{"compound": "orthorhombic CsCeZnS3", "space_group": "Cmcm, No. 63", "method": "r2SCAN+rVV10", "cell volume [Å³]": 687.1, "number of atoms in the cell": 24}
{"compound": "Cu2ZnGaTe4", "space_group": "Fmm2", "method": "DFT (PBEsol)", "unit cell volume (Z = 4) [Å³]": 841.8}
{"compound": "cubic Hf3Ga2N", "space_group": "P4_132, No. 213", "method": "r2SCAN meta-GGA", "volume of the unit cell (24 atoms) [Å³]": 379.4}
{"compound": "orthorhombic Hg2CdTe2Se", "space_group": "Imm2, No. 44", "method": "r2SCANh", "cell volume V [Å³]": 395.5, "number of atoms in the cell": 12}
{"compound": "orthorhombic FeNiSb2", "space_group": "Pnnm, No. 58", "method": "r2SCAN meta-GGA", "volume of the conventional unit cell [Å³]": 145.1, "number of atoms in the cell": 8}
{"compound": "EuGe2-type CaSi2", "space_group": "P-3m1, No. 164", "method": "DFT (PBE)", "unit cell volume [Å³]": 64.82, "number of atoms in the cell": 3}
{"compound": "L12 FePt3", "space_group": "Pm-3m, No. 221", "method": "r2SCAN meta-GGA", "volume of the conventional unit cell (Z = 1) [Å³]": 58.96}
{"compound": "B27 TiSi", "method": "r2SCAN meta-GGA", "cell volume [Å³]": 117.9, "number of atoms in the cell": 8, "volume per atom [Å³]": 14.74}
{"compound": "D022 VPd3", "space_group": "I4/mmm", "method": "PET-OMat-S (machine-learned potential)", "remark": "not the ground state", "volume of the unit cell [Å³]": 116.9, "number of atoms in the cell": 8}
{"compound": "tetragonal CoNiO2", "space_group": "P4/mmm, No. 123", "method": "DFT (PBE)", "remark": "not the ground state; doubtful", "volume of the unit cell (4 atoms) [Å³]": 37.81}
{"compound": "orthorhombic BrF5", "space_group": "Cmc2_1, No. 36", "method": "r2SCAN+rVV10", "cell volume V [Å³]": 342.7, "number of formula units Z": 4}
{"compound": "trigonal CdZn5S4Se2", "space_group": "P3m1, No. 156", "method": "DFT (PBEsol)", "volume of the unit cell [Å³]": 253.2, "number of formula units Z": 1}
{"compound": "tetragonal Gd2VO4(AsO4)", "space_group": "I-4m2, No. 119", "method": "r2SCAN meta-GGA", "cell volume V (24 atoms) [Å³]": 327.8}
{"compound": "Cu2Al5", "space_group": "C2/m", "method": "DFT (PBEsol)", "unit cell volume [Å³]": 203.7, "number of formula units Z": 2, "volume per atom [Å³]": 14.55}
{"compound": "hexagonal W2SSe3", "space_group": "P-6m2, No. 187", "method": "SevenNet-l3i5+D3(BJ) (machine-learned potential)", "unit cell volume [Å³]": 231.4, "number of atoms in the cell": 12}
{"compound": "tetragonal WMoSe6", "space_group": "P4/mmm, No. 123", "method": "revPBE", "unit cell volume [Å³]": 245.7, "number of formula units Z": 1}